At the PET-OMat-S (machine-learned potential) level, Pt₂LaKSb₂ (#25) shows a unit cell volume (6 atoms) of 162.4 Å³. At the r²SCAN level, NiBaS₂ (#63) shows a volume of the unit cell of 375.8 Å³, a number of atoms in the cell of 16 and a volume per atom of 23.49 Å³. According to GGA-PBEsol, NiRhHf₂ (#123) has a unit cell volume (Z = 1) of 64.85 Å³. At the r²SCAN+rVV10 level, Bi₃YbSr₂Na₃ (#38) shows a unit-cell volume (Z = 2) of 570.6 Å³ and a volume per atom of 31.70 Å³.